Calculated properties

r2SCAN+rVV10 predicts that CsLaPo₂ (R-3m) has an electron density of states mass of 1.4 m_e, an effective density of conduction states at 300 K of 4e+19 per cm³, a distance to the next conduction band of 0.85 eV, a hole mass of 0.68 m_e, a hole density of states mass of 1.3 m_e and an effective density of valence states at 300 K of 3.7e+19 per cm³.
r²SCAN predicts that Nb₅S₄ (niobium sulfide) (I4/m) has a volume of 17.3 Å³ per atom.
r²SCAN gives Y₃InN₄ (yttrium indium nitride) (I4/mmm) an electron mass in the lightest direction of 0.26 mₑ, an electron mass in the heaviest direction of 0.55 mₑ, an electrons' distance to the next band at their edge of 0.01 eV, an electrons' least distance to the next band, among the states near their edge of 0.00 eV, a distance from the electrons' edge to the other spin's of 0.00 eV and a hole mass in the lightest direction of 0.54 mₑ.
r2SCAN+U shifted to the HSE06 gap gives Magnéli phase V₄O₇ a refractive index at long wavelengths of 2.78, an electronic permittivity of 7.71, a refractive index at 589 nm of 3.43, a birefringence at long wavelengths of 0.482, a birefringence at 589 nm of 0.884 and an onset of direct absorption at 1 per μm of 1.69 eV.